Q: What does r2SCAN+rVV10 give for YPuCl<sub>6</sub> (space group C2)?
A: The distance to the next valence band of its spin is 0.04 eV and the distance to the valence top of the other spin is 2.32 eV.